First-principles data

- Y₃GaO₆ (space group R-3), spin-unpolarized: r2SCAN shear modulus G 64 GPa, modulus of elasticity in tension 169 GPa